Computed values

Ge$_{3}$SiO$_{8}$ (P2$_{1}$/c, monoclinic) was studied in r2SCAN, where its mass density equals 5.81 g/cm3, its decomposition energy (negative if stable) equals 48 meV/atom and its crystal binding energy relative to isolated atoms equals 5.32 eV/atom.
Within r2SCAN, Co4Zn5 (I4/mmm) is found to have a shear elastic modulus of 61.9 GPa, a Young's modulus of 162 GPa, a ν of 0.31, a mass density of 8.46 g/cm3, a bulk modulus under hydrostatic loading of 138 GPa and a universal anisotropy index A^U of 2.0.
BaMgNiF$_{7}$ (P2$_{1}$/c, monoclinic) was studied in r2SCAN+U, where its mean atoms-in-molecules (AIM) charge on Ba equals 1.77 e, its mean atoms-in-molecules (AIM) charge on Mg equals 1.79 e, its mean atoms-in-molecules (AIM) charge on Ni equals 1.75 e and its mean atoms-in-molecules (AIM) charge on F equals -0.76 e.
TlZnInCl4 (P21/m) was studied in r2SCAN+rVV10 shifted to the HSE06 gap, where its n$_{b}$(589 nm) equals 2.04, its refractive index at 589 nm nearly normal to the bc plane equals 2.07 and its n at 589 nm along the indicatrix axis 7° from the crystallographic c axis equals 2.12.
Within PBEsol, K$_{2}$Li$_{4}$BiSb (Pmm2, orthorhombic) (-2.25% uniaxial strain along [001], other dimensions held) (remark: without LO-TO splitting) is found to have a highest Γ-point phonon frequency of 389 cm-1.
Within r2SCAN, Pd$_{5}$AgP (P4/mmm, tetragonal) is found to have a 4d-projected electron count per Pd site in the occupied bands of 9.3, a palladium 4d band centre (filled states only, Fermi level at zero) of -2.73 eV, a 4d-projected electron count per Ag site in the occupied bands of 9.8, a silver 4d band centre (filled states only, Fermi level at zero) of -4.17 eV, a 3p-projected electron count per P site in the occupied bands of 3.3 and a phosphorus 3p band centre (filled states only, Fermi level at zero) of -5.52 eV.
Within r2SCAN+rVV10, In$_{5}$Bi$_{3}$ (Cmmm, orthorhombic) is found to have a real part ε$_{1}$ of the complex permittivity for 633 nm light of -31 and an imaginary dielectric function ε$_{2}$(633 nm) of 25.
SrZrNSF (Pmmn) was studied in r2SCAN, where its heat of formation equals -2.74 eV/atom.
Within r2SCAN+rVV10, Y$_{6}$SnSi$_{2}$Te$_{3}$ (C2/m, monoclinic) (remark: metallic, and in good metals electrons carry most of the heat) is found to have a Pugh's ductility index (B/G) of 1.60, a longitudinal wave speed c$_{L}$ of 4.63 km s⁻¹, a shear wave velocity of 2.70 km s⁻¹, a mean sound speed of 3.00 km s⁻¹, a characteristic Debye temperature Θ of 294 K and an amorphous limit of the lattice thermal conductivity of 0.60 W/m·K.
TlTiSn2Cl8 (P-1) was studied in r2SCAN+U+rVV10, where its effective mass of holes at an angle of 17° to [1$\bar{1}$0] equals 2.7 m_0, its effective mass of holes at an angle of 17° to [110] equals 7.0 m_0 and its effective mass of holes at 15° to the ab-plane normal equals 15 m_0.
Si in place of Ga at the interface of TiN(111) on GaN(10-10) (0.76×10¹⁴ per cm²) was studied in r2SCAN (remark: another sort of site lies lower; an idealized interface; this method failed its lab check on Si and Ge), where its ΔSBH for electrons (doped − undoped) equals -0.05 eV.
K2CaZn2Se4 (C2/m) was studied in r2SCAN+rVV10 shifted to the HSE06 gap, where its photon energy at which the direct absorption coefficient reaches 1 μm⁻¹ equals 2.93 eV, its calculated energy difference ΔE (absorption onset minus band gap) equals 0.15 eV, its photon energy at which the direct absorption coefficient reaches 10 μm⁻¹ equals 4.12 eV, its α at 589 nm (direct transitions only) equals 0.00 per μm and its ideal solar cell efficiency for a 0.5 μm thick absorber with direct absorption only equals 5.0 %.
Within r2SCAN with HSE06 band edges, a zinc-on-silicon antisite defect in kesterite Ag$_{2}$ZnSiSe$_{4}$ (in the growth that favours it most) (remark: further charges may be stable) is found to have a defect formation energy ΔH$_{D}$,q (q = +1, E$_{F}$ = E$_{V}$) of 2.04 eV, a defect formation energy ΔH$_{D}$,q (q = -1, E$_{F}$ = E$_{V}$) of 1.97 eV and a defect formation energy ΔH$_{D}$,q (q = -2, E$_{F}$ = E$_{V}$) of 3.06 eV.
Within r2SCAN+rVV10, C$_{12}$H$_{12}$DyNaO$_{12}$ (C222$_{1}$, orthorhombic) is found to have a 5d-projected electron count per Dy site in the occupied bands of 1.2, a centroid of the occupied Dy 5d PDOS (E$_{VBM}$ = 0) of -4.18 eV, a 1s-projected electron count per H site in the occupied bands of 0.5, a centroid of the occupied H 1s PDOS (E$_{VBM}$ = 0) of -5.90 eV, a 2p-projected electron count per C site in the occupied bands of 2.4 and a centroid of the occupied C 2p PDOS (E$_{VBM}$ = 0) of -4.96 eV.
Within r2SCAN, cubic Li$_{3}$Sb is found to have a calculated band gap of 1.15 eV. Measurements on Li3Sb (Fm-3m) find a band gap of 1.25 eV (β).
MnIr(112) deposited on SiS$_{2}$(010) was studied in r2SCAN+rVV10 (remark: this method failed a lab check: work of separation), where its W$_{sep}$ equals 1.32 J m-2.